With r2SCAN meta-GGA, we obtain for zinc-blende InP a unit-cell volume (8 atoms) of 206.0 Å³.
With HSE06 hybrid DFT, we obtain for Mg4Nb2O9 (No. 14) a unit-cell volume of 629.4 Å³ and a number of formula units Z of 4.
Calculations on CsLaSTe (No. 160) with WC yield a unit-cell volume (hexagonal axes) of 434.6 Å³ and a number of formula units Z of 3.
Calculations on C3CaPd5 (No. 147) with r2SCAN meta-GGA yield a unit-cell volume (Z = 8) of 986.4 Å³.
Calculations on SSeSn (No. 10) with PBE+D3(BJ) yield a unit-cell volume (6 atoms) of 144.6 Å³ and a volume per atom of 24.11 Å³.
Calculations on Cd3HgSTe3 (No. 6) with r2SCAN meta-GGA yield a unit-cell volume of 261.3 Å³ and a number of formula units Z of 1.
Calculations on rhombohedral BaO3Ti with SevenNet-0 (machine-learned potential) yield a unit-cell volume (hexagonal axes) of 203.2 Å³ and a number of atoms in the cell of 15.
With rMS-RPBEl, we obtain for GaNi2Pt (No. 119) a unit-cell volume (8 atoms) of 99.88 Å³.
With PET-MAD-S 1.6 (machine-learned potential), we obtain for LiTl (Fd-3m) a unit-cell volume (16 atoms) of 350.9 Å³.
Calculations on SnSe2 (R-3m) with vdW-DF3-opt1 yield a unit-cell volume (hexagonal axes) of 238.1 Å³ and a number of atoms in the cell of 9.
Calculations on Co (No. 225) with r2SCAN+rVV10 yield a unit-cell volume of 42.84 Å³, a number of atoms in the cell of 4 and a volume per atom of 10.71 Å³.
Calculations on As2Mg2O8Sr (No. 148) with DFT (PBEsol) yield a unit-cell volume (hexagonal axes) of 474.4 Å³ and a number of atoms in the cell of 39.
Calculations on B1 CdO with r2SCAN meta-GGA yield a unit-cell volume (8 atoms) of 104.2 Å³.
Calculations on AlGaN2 (No. 31) with r2SCAN meta-GGA yield a unit-cell volume of 87.09 Å³ and a number of formula units Z of 2.
With r2SCAN meta-GGA, we obtain for Bi3In4Sb (No. 107) (remark: doubtful: it relaxed to a cell whose proportions differ from the given one's by over 8%) a unit-cell volume (Z = 2) of 500.2 Å³.
With r2SCAN meta-GGA, we obtain for CrNiV4 (No. 123) a unit-cell volume (6 atoms) of 75.42 Å³ and a volume per atom of 12.57 Å³.
With rev-vdW-DF2, we obtain for Br5ClCs2Sn (No. 107) a unit-cell volume (18 atoms) of 621.4 Å³ and a volume per atom of 34.52 Å³.
Calculations on Al3Cu2Nb (No. 123) with r2SCAN meta-GGA yield a unit-cell volume (Z = 1) of 84.73 Å³.
With DFT (PBEsol), we obtain for Ru2TaTi (No. 123) a unit-cell volume (Z = 1) of 59.12 Å³.
Calculations on Al2Te3 (No. 109) with PET-OMat-S (machine-learned potential) yield a unit-cell volume (Z = 4) of 738.5 Å³.
With HSE06 hybrid DFT, we obtain for Li3O4Ta (No. 12) a unit-cell volume of 149.8 Å³, a number of atoms in the cell of 16 and a volume per atom of 9.364 Å³.
Calculations on BaHfO6SrZr (No. 123) with DFT (PBEsol) yield a unit-cell volume of 283.7 Å³ and a number of formula units Z of 2.
Calculations on Ge3Si2 (No. 12) with DFT (PBEsol) yield a unit-cell volume of 431.6 Å³ and a number of formula units Z of 4.
Calculations on AlNbO4 (No. 13) with SevenNet-l3i5+D3(BJ) (machine-learned potential) yield a unit-cell volume of 122.7 Å³, a number of atoms in the cell of 12 and a volume per atom of 10.22 Å³.